When Hf₂VCN₂ [Imm2] is calculated with PET-OMAD-S (machine-learned potential) (remark: not the ground state), the conventional cell volume is 128.5 Å³ and the number of formula units Z is 2.